DFT results

Calculations on YAlO₃(100)/MgTiO₃(101̄4) with r2SCAN+rVV10 yield a work per unit area to separate the interface into two free surfaces of 2.17 J/m², a shortest interfacial contact distance of 1.95 Å and an interface dipole potential step ΔV of 0.00170 eV.
Calculations on AuSn(101̄0)/InGaO₃(0001) with r2SCAN+rVV10 (remark: this method failed a lab check: work of separation) yield a work per unit area to separate the interface into two free surfaces of 1.13 J/m².
With r2SCAN+rVV10, we obtain for BaSe(100)/SrMg₂Bi₂(101̄1) a work per unit area to separate the interface into two free surfaces of 0.698 J/m², a shortest interfacial contact distance of 2.67 Å and an interface dipole potential step ΔV of -0.954 eV.
With r2SCAN+rVV10, we obtain for ScS(100)/monoclinic Al₂O₃(100) (remark: this method failed a lab check: work of separation) a work per unit area to separate the interface into two free surfaces of 0.38 J/m².
With r2SCAN+rVV10, we obtain for F-43m ZnSe(100) on P21/c NdS2(100) a work per unit area to separate the interface into two free surfaces of 0.921 J/m², a shortest interfacial contact distance of 2.58 Å and an interface dipole potential step ΔV of 0.262 eV.
With r2SCAN+rVV10, we obtain for Ni(111) on MgO(110) (rock salt structure) (remark: this method failed a lab check: a work of adhesion's change between two substrates) a reversible work per unit area to separate the interface into two free surfaces of 1.96 J/m², a work of adhesion Wad (at most 2γ_metal) of 1.96 J/m² and a Young contact angle θY of 102 degrees. In experiments on Ni on MgO, the work of adhesion is 0.788 J/m² (liquid metal, sessile drop).
Calculations on TeO₂(110)/LuNbO₄(010) with r2SCAN+rVV10 yield a work per unit area to separate the interface into two free surfaces of 0.74 J/m², a shortest interfacial contact distance of 2.03 Å and an interface dipole potential step ΔV of -1.45 eV.
With r2SCAN+rVV10, we obtain for AgAlO₂(112̄0)/hexagonal GaN(101̄0) a work per unit area to separate the interface into two free surfaces of 2.12 J/m², a shortest interfacial contact distance of 1.89 Å and an interface dipole potential step ΔV of -0.644 eV.
Calculations on 4H SiC(0001)B on Pn-3m Cu2O(111), fit 2 with r2SCAN+rVV10 yield a work per unit area to separate the interface into two free surfaces of 2.79 J/m² and a shortest interfacial contact distance of 1.90 Å.
With r2SCAN+rVV10, we obtain for Ta₄N₅(100)/LiPd(101̄0) a work per unit area to separate the interface into two free surfaces of 2.75 J/m², a shortest interfacial contact distance of 2.04 Å and a contact potential difference of -0.96 eV.
Calculations on Pnnm FeSe2(101) on Fd-3m Ge(110) with r2SCAN+rVV10 yield a work per unit area to separate the interface into two free surfaces of 1.34 J/m² and a shortest interfacial contact distance of 2.39 Å.
Calculations on ZrTe(101̄0)/Ag₃Sn(001) with r2SCAN+rVV10 yield a work per unit area to separate the interface into two free surfaces of 0.57 J/m², a shortest interfacial contact distance of 2.82 Å and a contact potential difference of 0.21 eV.
With r2SCAN+rVV10, we obtain for Mo₂N(001)/HgCdTe₂(001) [zincblende (100)] (remark: this method failed a lab check: work of separation) a work per unit area to separate the interface into two free surfaces of 1.53 J/m².
Calculations on BaAg₅(0001)/CaSe(100) with r2SCAN+rVV10 (remark: this method failed a lab check: work of separation) yield a work per unit area to separate the interface into two free surfaces of 0.725 J/m².
With r2SCAN+rVV10, we obtain for NiAs(101̄0)/YAlO₃(110), lattice match 2 (remark: this method failed a lab check: work of separation) a work per unit area to separate the interface into two free surfaces of 0.625 J/m².
With r2SCAN+rVV10, we obtain for P6/mmm ZrB2(0001) on I-42m Cu2CdSiTe4(103) (remark: this method failed a lab check: work of separation) a work per unit area to separate the interface into two free surfaces of 2.78 J/m².